Computed values

Crystal; Symmetry; Functional; Result
BaZnSbF; P4/nmm; r2SCAN+rVV10, harmonic; "r2SCAN frequency of the lowest optical mode at Γ (negative values denote imaginary frequencies) 31 cm-1; highest Γ-point phonon frequency without LO-TO splitting (r2SCAN) 251 cm-1; lowest r2SCAN phonon frequency at zone-boundary points q = G/2 (negative if imaginary) -19 cm-1; largest imaginary phonon frequency (r2SCAN, given as negative, 0 if none) -19 cm-1; ω_max (r2SCAN) 275 cm-1"
CaNi3O5; P2_1/m; r2SCAN, harmonic; "r2SCAN frequency of the lowest optical mode at Γ (negative values denote imaginary frequencies) -237 cm-1; highest Γ-point phonon frequency without LO-TO splitting (r2SCAN) 653 cm-1; lowest r2SCAN phonon frequency at zone-boundary points q = G/2 (negative if imaginary) -276 cm-1; largest imaginary phonon frequency (r2SCAN, given as negative, 0 if none) -276 cm-1; ω_max (r2SCAN) 653 cm-1"
antiperovskite La3PbC; -; r2SCAN, harmonic; "r2SCAN frequency of the lowest optical mode at Γ (negative values denote imaginary frequencies) 65 cm-1; highest Γ-point phonon frequency without LO-TO splitting (r2SCAN) 222 cm-1; lowest r2SCAN phonon frequency at zone-boundary points q = G/2 (negative if imaginary) 28 cm-1; largest imaginary phonon frequency (r2SCAN, given as negative, 0 if none) 0 cm-1; ω_max (r2SCAN) 392 cm-1; ⟨ωph⟩ (r2SCAN) 121 cm-1"